Calculated properties

Ra2AuTl (Pmma) by DFT (PBEsol) => total spin moment 0.00 μB per formula unit
Co2B (I4/mcm) by DFT-LDA => total magnetic moment 1.91 μB per formula unit
Dy2Rh3In (P-3m1) by r2SCAN meta-GGA (remark: 4f moments left out) => magnetic moment per formula unit 0.00 μB
TaCoCu (Cmcm) by DFT (PBEsol) (remark: another spin order may be lower) => magnetic moment 0.54 μB/formula unit
CeCu2Si2 (I4/mmm) by vdW-DF2 (remark: in its own antiferromagnetic order) => net moment per formula unit 0.00 μB
SrCoPdO6 (P-31m) by HSE06 hybrid DFT (remark: another spin order may be lower) => net magnetic moment 0.98 μB/formula unit
mercury(II) molybdate (HgMoO4) (P2/c) by r2SCAN meta-GGA => net moment per formula unit 0.00 μB
BeMn(BO3)2 (R-3) by r2SCAN+U (remark: the magnetic order is undecided) => total magnetic moment per formula unit 3.0 μB